compound  symmetry  theory  result
Na5InI6  C2/m  r²SCAN+rVV10  volume of the conventional unit cell (Z = 2) 824.4 Å³
NiAs-type PtSb  -  PET-OMat-S (machine-learned potential)  unit-cell volume 85.43 Å³; number of atoms in the cell 4
hexagonal ZrRuZn  P-62m, #189  PBEsol  unit cell volume 145.9 Å³; number of atoms in the cell 9
tetragonal Pb2CuO2ClBr  I4mm, #107  AM05  unit cell volume (Z = 2) 269.9 Å³
tetragonal Mg2Y6Ga3Si  I4mm, #107  MS-B86bl  unit cell volume 580.5 Å³; number of formula units Z 2
tetragonal Ba4Zr2HfPbO12  I4/mmm, #139  PBE  conventional cell volume (40 atoms) 612.5 Å³
Y2CoNiIn4  Amm2  r2SCAN  cell volume 328.8 Å³; number of atoms in the cell 16
monoclinic Rb2Zn3O4  C2/c, #15  r2SCAN  cell volume (36 atoms) 555.8 Å³; volume per atom 15.44 Å³
monoclinic Pd4Au3In2  C2/m, #12  PBEsol  conventional cell volume 295.5 Å³; number of atoms in the cell 18
monoclinic dysprosium(III) chloride (DyCl3)  C2/m, #12  r2SCAN  unit-cell volume (Z = 4) 512.2 Å³
RuB  P-6m2  r2SCAN  unit-cell volume (Z = 1) 20.10 Å³
Pb7CaZr8O24  Pm-3m  PBE  volume of the unit cell 584.7 Å³; number of formula units Z 1